First-principles data

When cubic PbHfO3 is calculated with r2SCANh, the high-frequency dielectric constant ε∞ is 5.67, the minimum optical phonon frequency at q = 0 is -122 cm^-1 and the maximum phonon frequency ω_max at Γ (with NAC) is 698 cm^-1. We ran r2SCAN+D3(BJ) on InBiSe2Te (No. 8) and found that its cell length a is 7.107 Å, its b is 4.108 Å, its lattice parameter c is 9.955 Å, its density is 6.962 g/cm³, its average nearest-neighbor distance is 2.861 Å and its average distance d_avg from Bi to the 6 nearest atoms is 3.046 Å. We ran r2SCAN+rVV10 on NaPuSnCl6 (No. 163) and found that its net magnetization is 0.56 μ_B/atom. We ran PET-MAD-S 1.6 (machine-learned potential) on Rb2LiAlF6 (No. 164) (ε_biax = -2% in the (11-20) plane) and found that its atomic volume is 14.1 A^3/atom. When electrons in Rb2SnCl6 (Fm-3m) is calculated with r2SCAN+SOC, the (PF/τ)_max (300 K) is 2.8 ×10¹⁰ W/(m K² s), the (PF/τ)_max (600 K) is 7.6 ×10¹⁰ W/(m K² s) and the (PF/τ)_max (900 K) is 13 ×10¹⁰ W/(m K² s). When K2GeH2 (No. 2) is calculated with DFT (r2SCAN), the spectral width of the transparent region above the lowest plasmon frequency is 2.05 eV, the hyperbolic bandwidth is 0.30 eV, the chroma is 7, the CIELAB L* is 28, the a* (redness/greenness) is -1 and the color coordinate b* is -7. We ran HSE06+D3 on zinc-blende BeTe and found that its net magnetization is 0.00 μ_B/atom. We ran MACE-MPA-0 (machine-learned potential) on Ti2AlSb3 (No. 115) and found that its incompressibility is 90 GPa. When FrWCl7 (No. 2) is calculated with DFT (r2SCAN), the density is 3.99 g/cm³ and the energy relative to competing phases is 19 meV per atom. When CdGa2Se4 (No. 146) is calculated with r2SCAN with spin-orbit coupling, the CBM k-linear spin-splitting strength (r2SCAN+SOC) is 0.04 eV Å, the Rashba character of the spin texture around the conduction band minimum in r²SCAN is 0.00 % and the valley splitting at the valence band maximum (r2SCAN) is 0.000 meV. We ran DFT (r2SCAN) on Mn22NiC6 (No. 225) and found that its Mn 3d PDOS per atom integrated over occupied states is 5.7, its manganese 3d band centre (filled states only, Fermi level at zero) is -2.90 eV, its Ni 3d PDOS per atom integrated over occupied states is 8.9, its nickel 3d band centre (filled states only, Fermi level at zero) is -2.05 eV, its C 2p PDOS per atom integrated over occupied states is 3.6 and its carbon 2p band centre (filled states only, Fermi level at zero) is -5.27 eV. When Mg3Pd2Ga7 (C2/c) is calculated with DFT (r2SCAN), the enthalpy of formation is -0.36 eV atom⁻¹. When Ge_Ga in alpha-Ga4GeO8 (No. 12) (Wyckoff position 4i (0.46, 0, 0.28), at the chemical potential limit that most favours the defect) is calculated with r2SCAN with HSE06 band edges, the defect formation energy at mid-gap is -0.76 eV. We ran DFT (PBEsol) on Co3NiPt4 (No. 139) and found that its enthalpy of formation is -0.08 eV atom⁻¹. We ran DFT (r2SCAN) on Y3Pt5Si (No. 74) and found that its bare plasma frequency ωpl is 3.17 eV, its root-mean-square Fermi velocity is 4.05 ×10⁵ m/s, its figure of merit ρ0λ is 21.3 ×10⁻¹⁶ Ω m², its smallest intraband plasma frequency is 2.47 eV, its largest intraband plasma frequency is 4.14 eV and its ρ0λ along the best axis is 12.8 ×10⁻¹⁶ Ω m². We ran DFT (r2SCAN) on Tl2Ti2O7 (No. 11) and found that its density is 7.81 g/cm³, its energy relative to competing phases is 27 meV per atom and its cohesion energy is 5.19 eV atom⁻¹. We ran DFT (r2SCAN) on Ca2PdPtSn4 (No. 38) and found that its Fermi-level DOS projected onto Ca 3d orbitals (per eV per Ca atom) is 0.24, its Fermi-level DOS projected onto Pd 4d orbitals (per eV per Pd atom) is 0.17, its Fermi-level DOS projected onto Pt 5d orbitals (per eV per Pt atom) is 0.17, its Fermi-level DOS projected onto Sn 5s orbitals (per eV per Sn atom) is 0.073 and its Fermi-level DOS projected onto Sn 5p orbitals (per eV per Sn atom) is 0.28. We ran DD-RSH-CAM on V_O in Mg2Ti3O8 (No. 186) (6c (0.16, 0.84, 0.27)) (remark: further charges may be stable) and found that its double donor level (+2/+1) above Ev is 4.45 eV and its double donor level (+2/+1) below Ec is 1.31 eV. When SrPtSi (No. 198) is calculated with PBEsol+SOC, the ρ(300 K) is 29.0 μΩ cm. We ran DFT (r2SCAN) on Sc3AuZn2 (P4/mmm) (remark: metallic, and in good metals electrons carry most of the heat) and found that its B/G is 1.86, its longitudinal sound velocity is 4.79 km s⁻¹, its shear wave velocity is 2.68 km s⁻¹, its average elastic wave velocity vm is 2.98 km s⁻¹, its TD is 334 K and its minimum phonon thermal conductivity is 0.80 W m-1 K-1. When conduction electrons in chalcopyrite AgGaS2 is calculated with r2SCAN+SOC, the (PF/τ)_max (300 K) is 1.7 ×10¹⁰ W/(m K² s), the (PF/τ)_max (600 K) is 4.6 ×10¹⁰ W/(m K² s) and the (PF/τ)_max (900 K) is 8.3 ×10¹⁰ W/(m K² s). When glassy ITZO (Sn:Zn:In = 49:26:25) is calculated with r2SCAN+rVV10 (remark: a learned potential made the glass; this method failed its lab check; its conductivities tend to be low), the thermal conductivity at 300 K from Allen-Feldman theory is 0.787 W m-1 K-1 and the Dth at 300 K is 0.314 mm²/s. We ran DFT (r2SCAN) on K2BaGeO4 (No. 82) and found that its r2SCAN Eg w/o SOC is 3.51 eV. We ran DFT (r2SCAN) on MnPd5In4 (No. 123) and found that its CIELAB lightness L* is 75, its a* is 7, its b* (CIELAB color) is 7 and its C*ab is 10. We ran vdW-DF-cx on the PtCuAl (110) surface (No. 216) (film thickness 8.2 Å) and found that its WF is 4.71 eV. When TaNi2Sb2 (No. 62) is calculated with r2SCAN+rVV10, the Ta 5d PDOS per atom integrated over occupied states is 4.0, the tantalum 5d band centre (filled states only, Fermi level at zero) is -3.08 eV, the Ni 3d PDOS per atom integrated over occupied states is 8.8, the nickel 3d band centre (filled states only, Fermi level at zero) is -2.55 eV, the Sb 5s PDOS per atom integrated over occupied states is 1.8 and the antimony 5s band centre (filled states only, Fermi level at zero) is -8.92 eV. When Sr4Au6GaSi (No. 42) is calculated with HSE12s+SOC, the theoretical electronic band gap is 0.00 eV. We ran vdW-DF3-opt2 on CsAu2F3 (No. 71) and found that its enthalpy of formation is -1.14 eV atom⁻¹. When BeB2H6 (No. 72) is calculated with r2SCAN+rVV10, the energy above the ground-state hull is 41 meV per atom, the cohesion energy is 3.49 eV atom⁻¹ and the density is 0.81 g/cm³. We ran DFT (r2SCAN) on AuAs2 (Pa-3) and found that its bare conduction-electron plasma energy Ep is 5.02 eV, its lowest plasmon excitation energy is 17.92 eV, its solar absorptance αs (opaque) is 41 %, its fraction of daylight transmitted by a 10-nm-thick film is 17 % and its mean ε2 over 800–2500 nm (interband only, no Drude term) is 27. We ran r2SCAN+rVV10 on the Cs4PbO3 (001) surface (No. 4) (outermost layer Cs, subsurface 2 Cs) (remark: The ionisation energy lies outside the usual range, so it may be wrong) and found that its vertical relaxation of surface cesium (negative towards the centre of the slab) is 0.36 Å. When the ErNi4Au (100) surface (No. 216) (outermost layer half a plane of Au, subsurface 2 Ni) is calculated with DFT (r2SCAN), the WF is 4.70 eV.